Formula; Symmetry; System; Theory; Remark; Result
orthorhombic MgSe2; Pnnm, #58; on the lattice of MgTe2; PET-OMAD-S (machine-learned potential); -; lowest optical phonon at the zone centre (negative if imaginary) 57.00 cm⁻¹
diamond cubic Si; Fd-3m, #227; O in an interstitial position next to O in an interstitial position (O_i–O_i); r2SCAN meta-GGA; -; binding energy (positive if they attract) (O_i(0) + O_i(0) → O_i–O_i(0)) 0.40 eV
monoclinic V2Te2O9; P21/c, #14; native vanadium interstitial; r2SCAN with HSE06 band edges; further charges may be stable; emission width at 300 K (electron capture at charge +5) 0.46 eV
hexagonal Ba2Pt7In12; P-6, #174; -; r2SCAN meta-GGA; -; "plasma frequency 3.56 eV; rms Fermi velocity 5.63 ×10⁵ m/s; resistivity times mean free path 23.0 ×10⁻¹⁶ Ω m²; lowest plasma frequency 2.42 eV; highest plasma frequency 5.13 eV; resistivity times mean free path along best axis 11.7 ×10⁻¹⁶ Ω m²"
orthorhombic ScGaAl2N4; Pmm2, #25; -; vdW-DF2; -; elastic Debye temperature 673.1 K
tetragonal La2UO3Te2; P4/nmm, #129; -; r2SCAN meta-GGA; the magnetic order is undecided; "largest atomic moment 1.80 μB; magnetisation 0.14 T; size of the spin polarisation at Fermi level 32 %; lead of parallel spins over the best other order 4 meV per magnetic atom"
monoclinic V2CoIrSi2; Pm, #6; 193Ir Mössbauer spectroscopy; r2SCAN meta-GGA; -; mean isomer shift against Ir metal 1.96 mm/s
monoclinic Cu3Au4Al2; C2/m, #12; -; r2SCAN meta-GGA; -; states at the Fermi level 0.27 per eV per atom
BaGa2GeS6; P1; at 600 K; r2SCAN meta-GGA; -; "frequency below which heat is carried (50%) 32 cm-1; frequency below which heat is carried (90%) 159 cm-1"
monoclinic Rb2CeNpS4; P2/m, #10; -; r2SCAN+rVV10; -; mean electron mass 0.76 m_e
orthorhombic K2PtS2; Immm, #71; -; r2SCAN meta-GGA; -; "mean Bader basin volume (K) 20.5 Å³; mean Bader basin volume (Pt) 24.1 Å³; mean Bader basin volume (S) 27.8 Å³"
amorphous B11Fe72P12W5; -; -; r2SCAN meta-GGA; a learned potential made the glass; "density 7.937 g/cm³; mean coordination 12.065; mean bond length 2.524 Å; formation energy -0.030 eV/atom"
tetragonal V2CoPtH; P4/mmm, #123; -; r2SCAN meta-GGA; -; "magnetisation 0.009 T; spin polarisation at Fermi level -3 %"
monoclinic K2VO2(PO4); P21/c, #14; -; r2SCAN meta-GGA; -; isochoric specific heat at 298 K 0.700 J/(g K)
In3S4; R-3m; start: r²SCAN; G0W0@r2SCAN; -; "lifetime of electrons at 2 eV by G0W0 3.6 fs; inelastic mean free path of electrons at 2 eV by G0W0 1.2 nm; inelastic mean free path of electrons at 5 eV by G0W0 1.0 nm"
tetragonal Ag3CuCl4; I-42m, #121; -; r2SCAN+rVV10 shifted to the HSE06 gap; -; "refractive index at long wavelengths 2.08; electronic permittivity 4.31; refractive index at 589 nm 2.19; birefringence at long wavelengths 0.182; birefringence at 589 nm 0.143; onset of direct absorption at 1 per μm 2.40 eV"